Ba6SrZr(BO3)6 [R-3], La_Sr center / r2SCAN with HSE06 band edges (remark: further charges may be stable) / ZPL (h⁺ capture at q = 0): 4.46 eV / lattice relaxation energy for hole capture by the 0 charge state: 1.17 eV / mean phonon energy ħω for hole capture at q = 0: 80 meV / lower bound on the Huang–Rhys factor S for hole capture in charge state 0: 14.6 / classical activation energy for non-radiative capture of a hole by the defect with charge 0: 2.31 eV / emission peak energy for radiative hole capture in charge state 0: 3.29 eV
h-BN, S_N center / r2SCAN+rVV10 with HSE06 band edges (remark: The perfect crystal gains by a distortion that a defect or a carrier set off in another calculation, so it is probably unstable at 0 K, and these numbers are for the undistorted form) / ZPL (h⁺ capture at q = 0): 3.93 eV / lattice relaxation energy for hole capture by the 0 charge state: 0.55 eV / mean phonon energy ħω for hole capture at q = 0: 90 meV / lower bound on the Huang–Rhys factor S for hole capture in charge state 0: 6.1 / classical activation energy for non-radiative capture of a hole by the defect with charge 0: 5.24 eV / emission peak energy for radiative hole capture in charge state 0: 3.39 eV
BaV2TeO8 [P21/c], Va_O center, 4e site (0.37, 0.54, 0.95) / r2SCAN with HSE06 band edges (remark: further charges may be stable) / ZPL (h⁺ capture at q = +1): 2.38 eV / lattice relaxation energy for hole capture by the +1 charge state: 0.77 eV / mean phonon energy ħω for hole capture at q = +1: 72 meV / lower bound on the Huang–Rhys factor S for hole capture in charge state +1: 10.7 / classical activation energy for non-radiative capture of a hole by the defect with charge +1: 0.83 eV / emission peak energy for radiative hole capture in charge state +1: 1.60 eV
ordered BeTe0.75Se0.25 [P-4m2], H_i center / r2SCAN with HSE06 band edges / zero-phonon line for electron capture in charge state +1: 1.34 eV / lattice relaxation energy for electron capture by the +1 charge state: 0.86 eV / average phonon energy for electron capture in charge state +1: 85 meV / Huang–Rhys factor (lower bound) for electron capture in the +1 charge state: 10.1 / classical barrier for nonradiative electron capture in the +1 charge state: 0.07 eV
B-Ta2O5 [C2/c], Na on Ta's site / DD-RSH-CAM / zero-phonon line for electron capture in charge state -3: 3.02 eV / lattice relaxation energy for electron capture by the -3 charge state: 2.15 eV / average phonon energy for electron capture in charge state -3: 62 meV / Huang–Rhys factor (lower bound) for electron capture in the -3 charge state: 34.5 / classical barrier for nonradiative electron capture in the -3 charge state: 0.09 eV
Ca3AsCl3 [Pm-3m], Cl_i center / r2SCAN+rVV10 with HSE06 band edges (remark: further charges may be stable) / zero-phonon line for electron capture in charge state 0: 2.33 eV / lattice relaxation energy for electron capture by the 0 charge state: 0.66 eV / average phonon energy for electron capture in charge state 0: 27 meV / Huang–Rhys factor (lower bound) for electron capture in the 0 charge state: 24.4 / classical barrier for nonradiative electron capture in the 0 charge state: 1.05 eV / E_em (radiative e⁻ capture, initial charge 0): 1.66 eV
Ba3ThSe5S2 [Imm2], As_S center / r2SCAN+rVV10 with HSE06 band edges / zero-phonon line for electron capture in charge state 0: 1.32 eV / lattice relaxation energy for electron capture by the 0 charge state: 0.46 eV / average phonon energy for electron capture in charge state 0: 21 meV / Huang–Rhys factor (lower bound) for electron capture in the 0 charge state: 22.5 / classical barrier for nonradiative electron capture in the 0 charge state: 0.40 eV / E_em (radiative e⁻ capture, initial charge 0): 0.86 eV
LiCl·H2O [Cmcm], Cl_i center / r2SCAN with HSE06 band edges / zero-phonon line for electron capture in charge state 0: 3.92 eV / lattice relaxation energy for electron capture by the 0 charge state: 1.37 eV / E_em (radiative e⁻ capture, initial charge 0): 2.55 eV / PL band width W(300 K) for electron capture by the 0 state: 0.87 eV
Cd2BeO3 [Cmc21], v_Cd center / r2SCAN with HSE06 band edges / zero-phonon line for electron capture in charge state -1: 0.79 eV / lattice relaxation energy for electron capture by the -1 charge state: 0.79 eV / average phonon energy for electron capture in charge state -1: 76 meV / Huang–Rhys factor (lower bound) for electron capture in the -1 charge state: 10.3 / classical barrier for nonradiative electron capture in the -1 charge state: 0.00 eV
CsNiCl3-type CsCdBr3, Pr_Cd center / r2SCAN+rVV10 with HSE06 band edges / ZPL (h⁺ capture at q = 0): 3.26 eV / lattice relaxation energy for hole capture by the 0 charge state: 1.25 eV / mean phonon energy ħω for hole capture at q = 0: 15 meV / lower bound on the Huang–Rhys factor S for hole capture in charge state 0: 85.7 / classical activation energy for non-radiative capture of a hole by the defect with charge 0: 0.81 eV / emission peak energy for radiative hole capture in charge state 0: 2.01 eV
PbIBr [Pnma], Bi_Pb center / r2SCAN+rVV10 with HSE06 band edges (remark: further charges may be stable) / ZPL (h⁺ capture at q = -1): 2.33 eV / lattice relaxation energy for hole capture by the -1 charge state: 0.92 eV / mean phonon energy ħω for hole capture at q = -1: 9 meV / lower bound on the Huang–Rhys factor S for hole capture in charge state -1: 100.5 / classical activation energy for non-radiative capture of a hole by the defect with charge -1: 0.54 eV / emission peak energy for radiative hole capture in charge state -1: 1.41 eV
ZnBr2 [I41/acd], In_Zn center / r2SCAN+rVV10 with HSE06 band edges / ZPL (h⁺ capture at q = 0): 2.80 eV / lattice relaxation energy for hole capture by the 0 charge state: 0.83 eV / mean phonon energy ħω for hole capture at q = 0: 19 meV / lower bound on the Huang–Rhys factor S for hole capture in charge state 0: 44.2 / classical activation energy for non-radiative capture of a hole by the defect with charge 0: 1.18 eV / emission peak energy for radiative hole capture in charge state 0: 1.98 eV
ordered CdTe0.5Se0.5 [P-4m2], Te_i center / r2SCAN+rVV10 with HSE06 band edges / zero-phonon line for electron capture in charge state +1: 1.04 eV / lattice relaxation energy for electron capture by the +1 charge state: 0.30 eV / average phonon energy for electron capture in charge state +1: 14 meV / Huang–Rhys factor (lower bound) for electron capture in the +1 charge state: 21.7 / classical barrier for nonradiative electron capture in the +1 charge state: 0.47 eV / E_em (radiative e⁻ capture, initial charge +1): 0.75 eV
K2TeO3 [P-3], N_O center / r2SCAN with HSE06 band edges / ZPL (h⁺ capture at q = -1): 2.58 eV / lattice relaxation energy for hole capture by the -1 charge state: 0.74 eV / mean phonon energy ħω for hole capture at q = -1: 53 meV / lower bound on the Huang–Rhys factor S for hole capture in charge state -1: 14.0 / classical activation energy for non-radiative capture of a hole by the defect with charge -1: 1.13 eV / emission peak energy for radiative hole capture in charge state -1: 1.83 eV
orthorhombic LaYO3 [Pnma], Cl_O center, crystallographic site 8d, x/a = 0.19, y/b = 0.57, z/c = 0.69 / HSE06 hybrid DFT (remark: further charges may be stable) / ZPL (h⁺ capture at q = 0): 5.19 eV / lattice relaxation energy for hole capture by the 0 charge state: 1.30 eV / mean phonon energy ħω for hole capture at q = 0: 45 meV / lower bound on the Huang–Rhys factor S for hole capture in charge state 0: 29.2 / classical activation energy for non-radiative capture of a hole by the defect with charge 0: 2.91 eV / emission peak energy for radiative hole capture in charge state 0: 3.89 eV
PdSeO3 [P21/m], interstitial O / r2SCAN+rVV10 with HSE06 band edges (remark: further charges may be stable) / zero-phonon line for electron capture in charge state -1: 1.09 eV / lattice relaxation energy for electron capture by the -1 charge state: 0.42 eV / average phonon energy for electron capture in charge state -1: 60 meV / Huang–Rhys factor (lower bound) for electron capture in the -1 charge state: 6.9 / classical barrier for nonradiative electron capture in the -1 charge state: 0.27 eV / E_em (radiative e⁻ capture, initial charge -1): 0.67 eV